formula; space group; theory; remark; result
elemental iron; I4/mmm, no. 139; EAM (force field); doubtful; "cell volume V 23.44 Å³; number of atoms in the cell 2"
PbCdSe2; R3m; r2SCAN+rVV10; -; "cell volume V (hexagonal axes, Z = 3) 357.3 Å³; volume per atom 29.78 Å³"
AgCd3; Pm-3m; DFT (r2SCAN); -; cell volume V (4 atoms) 79.44 Å³
KMnScTe3; Cmcm, no. 63; r2SCAN+rVV10; -; cell volume V (24 atoms) 737.5 Å³
Ti2Fe4Al3; P-3m1, no. 164; DFT (r2SCAN); -; cell volume V (9 atoms) 113.1 Å³
In3PAsSb; P3m1, no. 156; DFT (PBE); -; "cell volume V (6 atoms) 184.4 Å³; volume per atom 30.73 Å³"
RuFe2Co; P4/mmm, no. 123; DFT (PBEsol); -; "cell volume V 46.95 Å³; number of atoms in the cell 4"
Na2ScInI6; R3, no. 146; DFT (LDA); -; "cell volume V (hexagonal axes) 1068 Å³; number of formula units Z 3; volume per atom 35.60 Å³"
TlTaNb12O33; Pmmm, no. 47; DFT (r2SCAN); -; "cell volume V 718.6 Å³; number of formula units Z 1; volume per atom 15.29 Å³"
Na6BiTeF; I4mm, no. 107; DFT (r2SCAN); -; "cell volume V 433.1 Å³; number of atoms in the cell 18; volume per atom 24.06 Å³"
CsYSTe; R3m, no. 160; DFT (PBEsol); -; "cell volume V (hexagonal axes, 12 atoms) 389.6 Å³; volume per atom 32.47 Å³"
YZr2Ni; P4mm, no. 99; DFT (r2SCAN); -; "cell volume V 87.20 Å³; number of formula units Z 1; volume per atom 21.80 Å³"
Pd5Cu2Sb; I4/mmm, no. 139; DFT (PBEsol); -; cell volume V (16 atoms) 229.8 Å³
Ba2TiSnO6; Amm2, no. 38; DFT (r2SCAN); -; cell volume V (20 atoms) 272.4 Å³
NbFeSe2; P21/c; r2SCAN+D3(BJ); -; "cell volume V 321.7 Å³; number of formula units Z 4; volume per atom 20.10 Å³"
Sc4MgFe2Ni; R3m, no. 160; DFT (r2SCAN); -; "cell volume V (hexagonal axes) 1329 Å³; number of formula units Z 9"
Ba2Sr6LaAsS8; P4_2/mnm, no. 136; r2SCAN+rVV10; -; cell volume V (36 atoms) 1036 Å³
ZrSc3N4; Pm-3m, no. 221; DFT (r2SCAN); -; "cell volume V 92.66 Å³; number of atoms in the cell 8"
Y2PdCd; Fm-3m, no. 225; DFT (PBEsol); -; "cell volume V (16 atoms) 365.0 Å³; volume per atom 22.81 Å³"
Zn3SeTe2; C222_1, no. 20; MACE-MPA-0 (machine-learned potential); -; cell volume V (24 atoms) 663.4 Å³
PtPdNi2Si4; Pm; DFT (PBE); -; "cell volume V 110.4 Å³; number of atoms in the cell 8"
BaTa2Se6; C2/m; DFT (r2SCAN); -; "cell volume V 557.3 Å³; number of formula units Z 2; volume per atom 30.96 Å³"
Na5Au4Zn4; I4/m, no. 87; DFT (r2SCAN); -; "cell volume V 545.2 Å³; number of formula units Z 2; volume per atom 20.97 Å³"
MgW5Se8; F-43m, no. 216; DFT (r2SCAN); -; cell volume V (56 atoms) 1208 Å³